According to DFT-PBEsol, C2LiS2 [#12] has a volume of the unit cell (20 atoms) of 358.6 Å³.

According to DFT-r2SCAN, CeN6Pr5 [#12] has a volume of the unit cell of 416.2 Å³ and a number of formula units Z of 2.